Calculated properties

Ru(TeO$_{3}$)$_{2}$ [P2$_{1}$/c, monoclinic], absolute temperature 300 K by r2SCAN meta-GGA => wavenumber below which vibrational modes carry 50% of the heat current 38 cm⁻¹, wavenumber below which vibrational modes carry 90% of the heat current 109 cm⁻¹
MgFeRhO$_{4}$ [P4$_{1}$22, tetragonal], absolute temperature 300 K by r2SCAN+U => wavenumber below which vibrational modes carry 50% of the heat current 71 cm⁻¹, wavenumber below which vibrational modes carry 90% of the heat current 132 cm⁻¹
Sr$_{2}$CaWO$_{6}$ [P2$_{1}$/c, monoclinic], absolute temperature 600 K by r2SCAN meta-GGA => wavenumber below which vibrational modes carry 50% of the heat current 54 cm⁻¹, wavenumber below which vibrational modes carry 90% of the heat current 229 cm⁻¹
Ca$_{3}$Ga$_{2}$N$_{4}$ [C2/c, monoclinic], absolute temperature 300 K by r2SCAN meta-GGA => wavenumber below which vibrational modes carry 50% of the heat current 71 cm⁻¹, wavenumber below which vibrational modes carry 90% of the heat current 212 cm⁻¹
Y$_{2}$WO$_{6}$ (yttrium oxytungstate) [P4$_{2}$/mnm, tetragonal], absolute temperature 300 K by r2SCAN meta-GGA => wavenumber below which vibrational modes carry 50% of the heat current 64 cm⁻¹, wavenumber below which vibrational modes carry 90% of the heat current 184 cm⁻¹
BaSr$_{3}$O$_{4}$ [Cmmm, orthorhombic], absolute temperature 300 K by r2SCAN meta-GGA => wavenumber below which vibrational modes carry 50% of the heat current 51 cm⁻¹, wavenumber below which vibrational modes carry 90% of the heat current 172 cm⁻¹
Sr3Al2O6 [I4/mmm], at 600 K by r2SCAN meta-GGA => wavenumber below which vibrational modes carry 50% of the heat current 99 cm⁻¹, wavenumber below which vibrational modes carry 90% of the heat current 442 cm⁻¹
NbO2 [C2], at 300 K by r2SCAN meta-GGA => wavenumber below which vibrational modes carry 50% of the heat current 63 cm⁻¹, wavenumber below which vibrational modes carry 90% of the heat current 213 cm⁻¹
KBe$_{2}$(BO$_{3}$)F$_{2}$ (potassium beryllium fluoroborate) [R$\bar{3}$c, rhombohedral], absolute temperature 300 K by r2SCAN meta-GGA => wavenumber below which vibrational modes carry 90% of the heat current 591 cm⁻¹
SrY$_{2}$O$_{4}$ (strontium yttrate) [Fd$\bar{3}$m, cubic], absolute temperature 600 K by r2SCAN meta-GGA => wavenumber below which vibrational modes carry 50% of the heat current 58 cm⁻¹, wavenumber below which vibrational modes carry 90% of the heat current 155 cm⁻¹
Au$_{2}$Ga$_{2}$Se$_{3}$S [C2, monoclinic], absolute temperature 300 K by r2SCAN meta-GGA => wavenumber below which vibrational modes carry 50% of the heat current 20 cm⁻¹, wavenumber below which vibrational modes carry 90% of the heat current 99 cm⁻¹
alpha-Ga$_{4}$GeO$_{8}$ [C2/m, monoclinic], absolute temperature 600 K by r2SCAN meta-GGA => wavenumber below which vibrational modes carry 50% of the heat current 83 cm⁻¹, wavenumber below which vibrational modes carry 90% of the heat current 235 cm⁻¹
LiSrC$_{3}$O$_{3}$N$_{3}$ [C2/c, monoclinic], absolute temperature 600 K by r2SCAN meta-GGA => wavenumber below which vibrational modes carry 50% of the heat current 64 cm⁻¹, wavenumber below which vibrational modes carry 90% of the heat current 196 cm⁻¹
Nd3FeO6 [Cmc21], at 600 K by r2SCAN+U => wavenumber below which vibrational modes carry 50% of the heat current 50 cm⁻¹, wavenumber below which vibrational modes carry 90% of the heat current 148 cm⁻¹
In$_{3}$S$_{4}$ [Fd$\bar{3}$m, cubic], absolute temperature 300 K by r2SCAN meta-GGA => wavenumber below which vibrational modes carry 50% of the heat current 42 cm⁻¹, wavenumber below which vibrational modes carry 90% of the heat current 166 cm⁻¹
Zn$_{5}$Te$_{4}$S [Imm2, orthorhombic], absolute temperature 300 K by r2SCAN+rVV10 => wavenumber below which vibrational modes carry 50% of the heat current 33 cm⁻¹, wavenumber below which vibrational modes carry 90% of the heat current 66 cm⁻¹
ZnNiFeF$_{6}$ [P4$_{2}$nm, tetragonal], absolute temperature 300 K by r2SCAN+U => wavenumber below which vibrational modes carry 50% of the heat current 74 cm⁻¹, wavenumber below which vibrational modes carry 90% of the heat current 190 cm⁻¹
BaSrF$_{2}$ [R$\bar{3}$m, rhombohedral], absolute temperature 300 K by r2SCAN meta-GGA => wavenumber below which vibrational modes carry 50% of the heat current 42 cm⁻¹, wavenumber below which vibrational modes carry 90% of the heat current 88 cm⁻¹
rutile MgF2 [P42/mnm], at 300 K by r2SCAN meta-GGA => wavenumber below which vibrational modes carry 50% of the heat current 154 cm⁻¹, wavenumber below which vibrational modes carry 90% of the heat current 320 cm⁻¹
Gd$_{2}$VO$_{4}$(AsO$_{4}$) [I$\bar{4}$m2, tetragonal], absolute temperature 600 K by r2SCAN meta-GGA => wavenumber below which vibrational modes carry 50% of the heat current 62 cm⁻¹, wavenumber below which vibrational modes carry 90% of the heat current 151 cm⁻¹
BaMg$_{2}$Sb$_{2}$ [I4/mmm, tetragonal], absolute temperature 600 K by r2SCAN+rVV10 => wavenumber below which vibrational modes carry 50% of the heat current 55 cm⁻¹, wavenumber below which vibrational modes carry 90% of the heat current 249 cm⁻¹
CaNb2O6 [C2/m], at 600 K by r2SCAN meta-GGA => wavenumber below which vibrational modes carry 50% of the heat current 79 cm⁻¹, wavenumber below which vibrational modes carry 90% of the heat current 451 cm⁻¹
KLuO$_{2}$ [R$\bar{3}$m, rhombohedral], absolute temperature 600 K by r2SCAN meta-GGA => wavenumber below which vibrational modes carry 50% of the heat current 88 cm⁻¹, wavenumber below which vibrational modes carry 90% of the heat current 162 cm⁻¹
Zr$_{5}$Ge$_{3}$ [P6$_{3}$/mcm, hexagonal], absolute temperature 300 K by r2SCAN meta-GGA => wavenumber below which vibrational modes carry 50% of the heat current 80 cm⁻¹, wavenumber below which vibrational modes carry 90% of the heat current 180 cm⁻¹
PbTeO$_{3}$ (lead(II) tellurite) [P4$_{1}$, tetragonal], absolute temperature 300 K by r2SCAN meta-GGA => wavenumber below which vibrational modes carry 50% of the heat current 26 cm⁻¹, wavenumber below which vibrational modes carry 90% of the heat current 235 cm⁻¹
rutile-type palladium difluoride [P4$_{2}$/mnm, tetragonal], absolute temperature 300 K by r2SCAN meta-GGA => wavenumber below which vibrational modes carry 50% of the heat current 69 cm⁻¹, wavenumber below which vibrational modes carry 90% of the heat current 147 cm⁻¹
Ba$_{4}$Ga$_{4}$SnSe$_{12}$ [P$\bar{4}$2$_{1}$c, tetragonal], absolute temperature 600 K by r2SCAN+rVV10 => wavenumber below which vibrational modes carry 50% of the heat current 25 cm⁻¹, wavenumber below which vibrational modes carry 90% of the heat current 68 cm⁻¹
BaAgScTe3 [Cmcm], at 300 K by r2SCAN+rVV10 => wavenumber below which vibrational modes carry 50% of the heat current 30 cm⁻¹, wavenumber below which vibrational modes carry 90% of the heat current 100 cm⁻¹
ilmenite NaSbO3 [R-3], at 300 K by r2SCAN meta-GGA => wavenumber below which vibrational modes carry 50% of the heat current 75 cm⁻¹, wavenumber below which vibrational modes carry 90% of the heat current 165 cm⁻¹
MnPt$_{3}$O$_{8}$ [R$\bar{3}$m, rhombohedral], absolute temperature 300 K by r2SCAN+rVV10 => wavenumber below which vibrational modes carry 50% of the heat current 85 cm⁻¹, wavenumber below which vibrational modes carry 90% of the heat current 176 cm⁻¹
SiSe$_{2}$ (silicon(IV) selenide) [I$\bar{4}$2d, tetragonal], absolute temperature 300 K by r2SCAN+rVV10 => wavenumber below which vibrational modes carry 50% of the heat current 51 cm⁻¹, wavenumber below which vibrational modes carry 90% of the heat current 129 cm⁻¹
Sm$_{3}$BeCrS$_{7}$ [P6$_{3}$, hexagonal], absolute temperature 600 K by r2SCAN meta-GGA => wavenumber below which vibrational modes carry 50% of the heat current 39 cm⁻¹, wavenumber below which vibrational modes carry 90% of the heat current 156 cm⁻¹